DFT results

## (001)-oriented Pr2Tl surface (space group Pmmn, no. 59), terminated by 2 Pr, with Pr beneath
r2SCAN results
work function: 2.8 eV

## (010)-oriented ordered In0.8Ga0.2Te surface (space group Immm, no. 71), 12.3 Å thick film
r2SCAN results
work function: 4.5 eV

## (110)-oriented HfTaN surface (space group P4/nmm, no. 129)
PBEsol results
work function: 3.9 eV

## Ca2MgNi2 (space group Immm), (011) surface, ending in half a plane of Mg over CaNi
r2SCAN results
work function: 3.2 eV

## (10-14)-oriented Sc2GeTe surface (space group R-3m, no. 166)
r2SCAN+rVV10 results
work function: 4.3 eV

## (010)-oriented NiAgSe3 surface (space group C2/m, no. 12), 11.6 Å thick film
BEEF-vdW results
work function: 5.4 eV

## (0001)-oriented ZrNiAl-type TbPdAl surface, Pd2Al3-terminated, with Tb3Pd beneath
r2SCAN results
work function: 4.6 eV

## (110)-oriented AgCu2MnSe4 surface (space group I-42m, no. 121), terminated by a half-occupied layer of Cu, with Se beneath
r2SCAN results
work function: 5.8 eV